| compound | space group | system | functional | remark | result |
|---|---|---|---|---|---|
| VFeGe | No. 12 | - | r2SCAN | - | formation energy per atom -0.16 eV per atom |
| La₂MgZnTe₅ | No. 36 | La-on-Zn antisite defect, in the growth that favours it most | r2SCAN+rVV10 with HSE06 band edges | further charges may be stable | defect formation energy of the +1 charge state for E_F at the valence band edge 0.88 eV; defect formation energy of the 0 charge state for E_F at the valence band edge 2.21 eV |
| Mg₂Zn₂SSe₃ | No. 156 | -2% uniaxial strain along [11-20] | r2SCAN | without LO-TO splitting | highest Γ-point phonon frequency 375 cm⁻¹ |
| L21 ScNi₂Al | - | - | r2SCAN | - | unscreened plasma energy ħω_pl 5.4 eV; rms Fermi velocity 0.53 ×10⁶ m/s; ω_log 15 meV; ħω̄_2 19 meV; λ⟨ω²⟩ 110 meV²; phonon energy at which the cumulative electron-phonon coupling λ(ω) reaches half its total 16 meV |
| B19 MoPt | - | platinum 4f core state, reference: platinum, in space group 225 | r2SCAN | - | XPS binding energy referenced to E_F 72.35 eV; ΔBE 1.28 eV; initial-state contribution to the binding energy shift 0.91 eV; BE shift due to core-hole screening 0.37 eV |
| EuYTl2 | P4/mmm | - | r2SCAN | - | on-site magnetic moment m_Eu 6.95 μ_B; on-site magnetic moment m_Y -0.07 μ_B |
| Pd₃ScS₄ | No. 223 | - | r2SCAN | - | mean Bader basin volume V_Bader of Pd 17.6 Å³; mean Bader basin volume V_Bader of Sc 11.5 Å³; mean Bader basin volume V_Bader of S 19.8 Å³ |
| V₃WAl₂C₂ | No. 156 | - | PET-OMat-S (machine-learned potential) | - | bulk modulus K 173 GPa |